At the DFT-r2SCAN level, ordered Hf0.5Zr0.5O2 (I-4m2) shows a conventional cell volume (36 atoms) of 510.5 Å³.
According to DFT-HSE06, layered LiMoO2 (R-3m) has a unit cell volume (hexagonal axes, 12 atoms) of 105.2 Å³.
According to PET-OMat-S (machine-learned potential), γ-Y2Si2O7 (P21/c) has a conventional cell volume (Z = 2) of 290.3 Å³.
According to PET-OMat-S (machine-learned potential), ZnIn2SnAs4 (I-42m) has a volume of the unit cell of 448.2 Å³ and a number of formula units Z of 2.
According to DFT-PBEsol, Ca1 Co1 O1 S1 (Cmc21) has a unit cell volume (Z = 4) of 249.5 Å³.
According to DFT-r2SCAN, ilmenite-type CaPbO3 has a unit-cell volume (hexagonal axes, Z = 6) of 433.7 Å³.
According to optB88-vdW, Ag2 Cu1 In1 (I4/mmm) has a cell volume (8 atoms) of 143.6 Å³.
At the DFT-PBEsol level, O2 Sr1 (Pna21) shows a unit cell volume of 173.7 Å³ and a number of atoms in the cell of 12.
At the MACE-MPA-0 (machine-learned potential) level, C1 N1 Nb2 (Pmm2) shows a conventional cell volume of 45.17 Å³ and a number of atoms in the cell of 4.
At the DFT-r2SCAN level, Ac1 Na1 Pb2 S3 Se1 (Imm2) shows a unit cell volume of 441.8 Å³ and a number of formula units Z of 2.
At the r²SCAN+rVV10 level, AgCuSF6 (Cmcm) shows a unit cell volume (36 atoms) of 509.8 Å³ and a volume per atom of 14.16 Å³.
At the DFT-HSE06 level, Cu5 Fe1 (Cmmm) shows a cell volume V (Z = 2) of 148.5 Å³.
According to r²SCAN+D3(BJ), Mo1 Nb8 V2 (C2/m) has a cell volume V of 366.2 Å³ and a number of formula units Z of 2.
According to PET-OMat-S (machine-learned potential), Ba1 Hf1 N2 (P4/nmm) has a cell volume (8 atoms) of 146.0 Å³ and a volume per atom of 18.25 Å³.
According to r²SCAN+D3(BJ), I2 Mg1 (P42/nmc) has a cell volume V of 241.0 Å³, a number of formula units Z of 2 and a volume per atom of 40.17 Å³.
At the DFT (LDA) level, Cs1 Sb1 Se2 (P21/c) shows a volume of the conventional unit cell of 522.9 Å³ and a number of formula units Z of 4.